Computed values

CdAsSe2Cl (C2/m) by r2SCAN+rVV10 -> density-of-states mass md* for holes 1.5 m_0, valence band effective density of states Nv at 300 K 4.4e+19 cm⁻³, energy separation between the two highest valence bands 0.12 eV
AlCl2F (Immm) by r2SCAN+rVV10 -> density-of-states mass md* for holes 4.3 m_0, valence band effective density of states Nv at 300 K 2.2e+20 cm⁻³, energy separation between the two highest valence bands 0.27 eV
CrGeS3 (P21/m) by r2SCAN+rVV10 -> density-of-states mass md* for holes 1.8 m_0, valence band effective density of states Nv at 300 K 6.2e+19 cm⁻³, separation of the two highest valence bands in the VBM spin channel 0.05 eV
BiSbTe3 (P2/m) by r2SCAN+rVV10 -> density-of-states mass md* for holes 0.17 m_0, valence band effective density of states Nv at 300 K 1.8e+18 cm⁻³, energy separation between the two highest valence bands 0.94 eV
InAsSe3 (Cmc21) by r2SCAN+rVV10 -> density-of-states mass md* for holes 1.4 m_0, valence band effective density of states Nv at 300 K 4.2e+19 cm⁻³, energy separation between the two highest valence bands 0.05 eV
Ag2OsCl4F2 (C2/m) by r2SCAN+rVV10 -> density-of-states mass md* for holes 8.3 m_0, valence band effective density of states Nv at 300 K 6e+20 cm⁻³, separation of the two highest valence bands in the VBM spin channel 0.11 eV
USbS4 (P2/m) by r2SCAN+rVV10 -> density-of-states mass md* for holes 3.0 m_0, valence band effective density of states Nv at 300 K 1.3e+20 cm⁻³, separation of the two highest valence bands in the VBM spin channel 0.00 eV